Calculated properties

formula, symmetry, system, functional, remark, computed VBM–CBM gap [eV], lab value
CuGaCl4, P-1, -, HSE06+D3(BJ), -, 3.58, -
Si5C3, R3m, uniaxial [0001] strain of +1%, rMS-RPBEl, -, 0.00, -
ZnB2Se4, Pc, -, G0W0 with spin-orbit coupling, -, 3.37, -
K2MnGeSe4, I-42m, -, r²SCAN+rVV10, -, 1.80, -
ordered Hf0.5Ti0.5GeO4, Cm, -, GGA-PBEsol, -, 2.90, -
Cs2RuCl6(110), Fm-3m, 10.7 Å thick film, HISS, -, 2.52, -
Ba3SmRhO6, R-3c, -, HSE, 4f levels left out, 3.70, -
CsAsOF4, P21/c, -, HSE, -, 6.47, -
TiCoGe, P63/mmc, -, HSE, -, 0.00, -
ordered Ga0.75Al0.25N, R3m, uniaxial [11-20] strain of +1.6%, r²SCAN+rVV10, -, 2.52, "Ga0.75Al0.25N (alloy, amorphous): optical gap 4.1 eV (film, from transmission cutoff near 300 nm, UV-visible transmission)"
PuBr2Cl6, C2/c, -, r²SCAN+rVV10, -, 0.51, -
NaCl-type MgSe, -, uniaxial [001] strain of +3.6%, TASK, -, 3.93, "unstrained MgSe (zinc blende, F-43m): band gap 4.05 eV (300 K)"
NaMn2S4, P2/m, -, HSE, -, 0.00, -
ordered CaSn0.5Ge0.5S2, P2/m, -, GW (G0W0 from HSE06), -, 2.04, -
NaAuI2, R-3m, -, HSE, -, 3.49, -
YNiBi, P63mc, -, HSE, -, 0.00, -
Nd2B3C2, Cmmm, -, r²SCAN, 4f levels left out, 0.00, -
arsenopyrite (FeAsS), -, -, HSE, -, 1.28, band gap 0.78 eV
PbCd(BO3)2, R-3, -, HSE, -, 2.81, -
ordered Ba0.75Ca0.25, P-6m2, -, LDA, -, 0.00, -
Nd2Zr2O7, Fd-3m, -, GW (G0W0 from r²SCAN), 4f levels left out, 5.60, -
BiGaO3, Pmc21, -, DD-r²SCANH with spin-orbit coupling, -, 3.96, -
RbLi2(IO3)3, P21/c, -, HSE, -, 5.28, -
Al2GeSe, I-42d, -, GW (G0W0 from HSE06), -, 2.23, -
Al2P, P-3m1, -, GGA-PBEsol, -, 0.00, -
Pb3GeO8, P2, biaxially strained by -1.5% in the (001) plane, GGA-PBEsol, -, 0.00, -
ZrCuIn, P63/mmc, on the lattice of ZrAuIn, HSE, -, 0.00, -
CoPt5Sb, P4/mmm, -, HSE, -, 0.00, -
Ti2PdSi2, P4/mbm, "(100) surface, 6.2 Å film", HSE, -, 0.00, -
Cd3BeTe4, I-42m, -, HSE, -, 1.99, -
Mn2Co3Zn3, Pmmm, -, r²SCAN, -, 0.00, -
Mg2Hf4CN, P-3m1, -, r²SCAN-L, -, 0.00, -